Cmcm YGe(111) on P42/mnm MgTa2O6(101) by r²SCAN+rVV10 with HSE06 band edges (remark: this method failed a lab check: a barrier's change between two metals on one substrate) -> n-type Schottky barrier height 0.389 eV, p-type Schottky barrier height 4.05 eV
CaPtSiGe2 (I4mm, No. 107), lanthanum substituting for calcium, 10% La by DFT-PBEsol -> average DOS within approximately ±0.4 eV of the Fermi level 0.328 states/eV per atom
K2LiCoF6 (Immm, No. 71) by DFT-HSE06 -> calculated lowest direct bandgap 4.05 eV
Al4Ge3O12 (Pnma, No. 62) by DFT-HSE06 -> formation energy per atom -2.37 eV atom⁻¹